r²SCAN gives Ca2CuZn [P4/mmm] a cell volume (Z = 1) of 92.80 Å³.
r²SCAN predicts that Bi8IrO15 [Cm] has a cell volume (Z = 2) of 757.9 Å³.
SevenNet-0 (machine-learned potential) gives ScIrRuAs2 [F222] a cell volume of 342.1 Å³, a number of formula units Z of 4 and a volume per atom of 17.11 Å³.
SevenNet-0 (machine-learned potential) predicts that SnHg3S4 [Fmm2] has a cell volume (32 atoms) of 915.0 Å³.
r²SCAN+rVV10 gives K2Ge2O3 [R-3m] a cell volume (hexagonal axes) of 377.6 Å³ and a number of atoms in the cell of 21.
GGA-PBEsol predicts that HfZr3Si4Se4 [I4mm] has a cell volume of 430.6 Å³, a number of formula units Z of 2 and a volume per atom of 17.94 Å³.
optB86b-vdW gives 3R-WSe2 [R3m] a cell volume (hexagonal axes) of 185.9 Å³ and a number of atoms in the cell of 9.
r²SCAN gives LaCo2SiP [I4mm] a cell volume of 157.9 Å³ and a number of formula units Z of 2.